Computed values

According to r2SCAN, Cs3Rb2NpF9 (P-3m1) has an E_coh per atom of 4.33 eV per atom, a theoretical density of 4.26 g cm⁻³ and an E_form (SOC) of -3.267 eV per atom.